Calculated properties

r2SCAN+rVV10 run on TlScF6 in R-3 finished: net magnetic moment = 0.00 μB/formula unit
r2SCAN+U run on Ba2Gd2Co4O11 in P2/m, #10 finished: net magnetic moment = 0.00 μB/formula unit